First-principles data

V₂TiSiC₄ (P3m1) was studied in HSE, where its lowest optical phonon at the zone centre (negative if imaginary) equals 88.23 cm⁻¹.
Within WC, KIF₂ (P6₃/mmc) (+1.5% biaxial strain in the (10-10) plane) is found to have a lowest optical phonon at the zone centre (negative if imaginary) of -26.92 cm⁻¹.
Within r²SCAN, Li2Zn3SnS6 (P-421m) is found to have a shear modulus of 24 GPa and a Young's modulus of 63 GPa.
Ga7P2As3Sb2 (R3m) was studied in PET-OMAD-S+D3(BJ) (machine-learned potential), where its lowest optical phonon at the zone centre (negative if imaginary) equals 30.20 cm⁻¹, its mean lattice thermal conductivity at 300 K equals 13.27 W/(m K), its lattice thermal conductivity across the c axis at 300 K equals 15.25 W/(m K), its lattice thermal conductivity along the c axis at 300 K equals 9.320 W/(m K) and its mean lattice thermal conductivity at 300 K with a single isotope of each element equals 13.49 W/(m K).
Within r2SCAN+rVV10, amorphous Nb48Hf26Y20Zr6 oxide (remark: a learned potential made the glass) is found to have a harmonic heat capacity (500 K) of 0.469 J/(g K) and a harmonic heat capacity (600 K) of 0.485 J/(g K).
AuRe₃Ta₇ (I4mm) was studied in r²SCAN, where its bulk modulus equals 247 GPa.
Within r2SCAN+U, VRbF₄ (Cmmm) is found to have a field gradient Vzz (Rb) of 1.60 ×10²¹ V/m², a field gradient's asymmetry (Rb) of 0.04, a quadrupole coupling size (Rb) of 5.15 MHz, a highest NQR line (Rb) of 2.58 MHz, a field gradient Vzz (V) of -6.97 ×10²¹ V/m² and a field gradient's asymmetry (V) of 0.88.
Within GGA-PBEsol, Al₃ZnAsTe₄ (P1) is found to have a calculated band gap of 1.51 eV.
The point defect v_{S} in 8H-zinc(II) sulfide (P6₃mc) (site 2b at 1/3 2/3 0.47) was studied in r2SCAN with HSE06 band edges (remark: further charges may be stable), where its transition level above valence band (+2/0) equals 1.61 eV, its transition level below conduction band (+2/0) equals 1.78 eV, its transition level above valence band (0/-2) equals 2.93 eV and its transition level below conduction band (0/-2) equals 0.45 eV.
The (010) surface of Eu2PdH4 (Pnma) (ending in H over Eu2PdH2, from the bulk band edges) was studied in HSE, where its surface electron affinity equals 1.94 eV.
β-potassium tetrahydridoborate was studied in r²SCAN, where its static permittivity equals 4.5.
CoPdCu3Zn3 (R3m) was studied in r²SCAN, where its volume equals 12.6 Å³ per atom.
VZr₁₁O₂₄ (P1) was studied in r2SCAN+U, where its energy above hull equals 21 meV/atom and its density equals 5.67 g/cm³.
Within r2SCAN with HSE06 band edges, the point defect v_{In} in stannite InZn₂CuSe₄ is found to have a transition level above valence band (-2/-3) of 1.37 eV and a transition level below conduction band (-2/-3) of 0.06 eV.
Within r²SCAN, benitoite-type CaKP₃O₉ is found to have an energy above hull of 1 meV/atom, a cohesive energy of 5.39 eV/atom and a density of 2.50 g/cm³.
lacunar spinel Ta₄GaSe₈ was studied in r²SCAN, where its band centre from the Fermi level (filled shells, Se 4p) equals -4.09 eV.